Formula & Space group & System & Functional & Result \\
\hline
Cs2LiAsI6 & Fm-3m & - & r2SCAN+rVV10 & atomic volume 39 Å^3/atom \\
Cu$_2$InAlS$_4$ & I$\bar{4}$2m, No. 121 & in the unit cell of Cu$_2$GaAlS$_4$ & PET-OMAD-S (machine-learned potential) & lowest q = 0 optical phonon frequency ν$_{opt}$ (minus sign if imaginary) 55.52 cm-1 \\